DFT results

* KV(HPO3)2 (Cmc2_1): r²SCAN+U pressure derivative of the band gap -11.2 meV/GPa, calculated V(dE_g/dV) 0.47 eV, calculated change in the smallest direct energy gap per unit volumetric strain 0.47 eV, d(log moment)/d(log volume) 0.04, bulk modulus 42.1 GPa
* Hf4Co7Ge6 (Im-3m), Cd substituting for Ge, 1 in 12: optB88-vdW DOS near E_F (about ±0.4 eV) 0.465 states/eV per atom